| Crystal | Space group | System | Theory | Remark | Result |
|---|---|---|---|---|---|
| potassium hexanitroruthenate(II) | R-3 | 99Ru Mössbauer spectrum | r²SCAN | - | isomer shift against Ru metal (Ru) -0.36 mm/s; quadrupole coupling (Ru) 0.04 mm/s; field gradient Vzz (Ru) 0.47 ×10²¹ V/m²; field gradient's asymmetry (Ru) 0.00 |
| SrLaRh2Al4 | Amm2 | - | r²SCAN | - | reflectance (450 nm) 48 %; reflectance (550 nm) 45 %; reflectance (633 nm) 51 %; reflectance (650 nm) 53 % |
| Th4SiPTe2 | P2/m | - | r2SCAN+rVV10 | - | colour CIELAB (L*) 60; colour CIELAB (a*) 1; colour CIELAB (b*) -4; colour CIELAB (C*) 4 |
| NaClF2 | R-3m | - | derived from G₀W₀@HSE06 | - | widening of HSE06's gap by G0W0 3.24 eV |
| Pd14InTe | P4/mmm | - | r²SCAN | - | states at the Fermi level per eV per atom of its element (Pd 4d) 0.87; states at the Fermi level per eV per atom of its element (In 5s) 0.061; states at the Fermi level per eV per atom of its element (In 5p) 0.17; states at the Fermi level per eV per atom of its element (Te 5s) 0.13; states at the Fermi level per eV per atom of its element (Te 5p) 0.37 |
| CdGaPS | R3m | - | r2SCAN shifted to the HSE06 gap | - | theoretical onset above band gap 0.06 eV; onset of direct absorption at 10 per μm 3.06 eV; direct absorption at 589 nm 0.00 per μm; efficiency of an ideal solar cell 0.5 μm thick by direct absorption 17.7 % |
| scandium monotelluride | P63/mmc | - | r²SCAN | - | resistivity at 300 K (a) 68 μΩ cm; resistivity at 300 K (c) 140 μΩ cm |
| BaAu2O4 | I41/a | p-type conduction | HSE06 with spin–orbit coupling | - | highest power factor over relaxation time (300 K) 14 ×10¹⁰ W/(m K² s); highest power factor over relaxation time (600 K) 22 ×10¹⁰ W/(m K² s); highest power factor over relaxation time (900 K) 26 ×10¹⁰ W/(m K² s) |
| Hf3IrAu2Al3 | P31m | neutral Hf-on-Au antisite, 27-atom cell | LDA | - | density of states within about 0.4 eV of the Fermi level 0.579 states/eV per atom |
| C in place of As at the interface of TiN(001) on In0.5Ga0.5As(001) | - | 1.44×10¹⁴ per cm² | r²SCAN | the reference site may not be converged; an idealized interface; this method failed its lab check on Si and Ge | segregation energy (from the interior of In0.5Ga0.5As) -0.64 eV |
| ZrO2 glass | - | P_Zr | HSE06 | this method missed its lab check; a learned potential made the glass | standard deviation over sites of the vertical level above valence band (charge 0 to +1) 0.55 eV; standard deviation over sites of the vertical level above valence band (charge 0 to -1) 0.32 eV; standard deviation over sites of the vertical level above valence band (charge -1 to 0) 0.28 eV |
| I-42d MgSiAs2(001) grown on F-43m ZnSe(100), coincidence cell 2 | - | - | r2SCAN+rVV10 | - | work of separation 2.14 J/m²; shortest distance across 2.38 Å; interface dipole -1.22 eV |
| La2Y3S4 | C2/m | - | r²SCAN | - | reflectance (450 nm) 35 %; reflectance (550 nm) 46 %; reflectance (633 nm) 62 %; reflectance (650 nm) 64 % |
| Zn2GeSiN4 | I-4 | -2% (001) biaxial strain | LDA | - | theoretical smallest direct gap 2.988 eV |
| RbH3P2O6 | P-1 | at T = 300 K | r²SCAN | - | lattice thermal conductivity within one 100 nm grain (a) 1.0 W/(m K); lattice thermal conductivity within one 100 nm grain (b) 1.3 W/(m K); lattice thermal conductivity within one 100 nm grain (c) 0.72 W/(m K) |
| Hf5Ga2C3 | R-3m | Hf 4f, reference: hafnium, in space group 194 | r²SCAN | - | binding energy from the Fermi level 14.02 eV; binding energy shift -0.18 eV; initial state part of the shift -0.54 eV; screening part of the shift 0.37 eV |